formula & symmetry & functional & electronic permittivity by r2SCAN & experiment \\
\hline
Sr3BiBr3 & Pm-3m & r²SCAN & 4.47 & - \\
monoclinic indium niobate & - & r²SCAN & 4.82 & - \\
lithium aluminum disulfide (LiAlS$_2$) & I$\bar{4}$2d & r²SCAN & 3.99 & - \\
sodium azide (NaN$_3$) & R$\bar{3}$m & r²SCAN & 2.29 & electronic permittivity 2.2 \\
KCuZrSe$_3$ & Cmmm & r²SCAN & 8.47 & - \\
BAsO$_3$ & Cc & r²SCAN & 2.94 & - \\
RbNaNb$_2$O$_6$ & Amm2 & r²SCAN & 4.76 & - \\
double perovskite Sr2AlTaO6 & Fm-3m & r²SCAN & 4.02 & - \\
TlSbP2Se6 & P21 & r²SCAN & 8.59 & - \\
Tl2Hg3S4 & C2/c & r²SCAN & 8.35 & - \\
CuBe2AlSe4 & Pc & r²SCAN & 6.18 & - \\
CsAgCdS$_2$ & Cmme & r²SCAN & 4.68 & - \\
Rb2TiBr4F2 & I4/mmm & r²SCAN & 3.13 & - \\
NaSnBr3 & R3c & r²SCAN & 4.13 & - \\
CsLuS$_2$ & R$\bar{3}$m & r²SCAN & 4.70 & - \\
Cu5ScS4 & P-42m & r²SCAN & 8.84 & - \\
Tl4BaTe3 & I4/mcm & r²SCAN & 13.87 & - \\
sodium tetrafluoroaurate (NaAuF$_4$) & P4/mcc & r²SCAN & 2.54 & - \\
orthorhombic calcium hydride & - & r²SCAN & 4.12 & - \\
potassium bisulfate (KHSO$_4$) & P1 & r²SCAN & 2.25 & - \\
KNaAs$_2$H$_4$ & C2/c & r²SCAN & 3.72 & - \\
Na7(CO3)2F3 & P-6 & r²SCAN & 2.04 & - \\
Na$_4$BaAs$_2$ & R$\bar{3}$m & r²SCAN & 7.53 & - \\
potassium pentafluoroaluminate (K$_2$AlF$_5$) & P4/mmm & r²SCAN & 1.81 & - \\